Computed values

With r2SCAN, we obtain for LuCuS2 (space group Pnma) an electronic part of the relative permittivity (εel) of 7.19, an ionic contribution to the dielectric constant of 7.17, a refractive index n of 2.68, a birefringence of 0.170, a sub-gap reflectivity R of 0.209 and an αel of 12.7 Å³ per formula unit.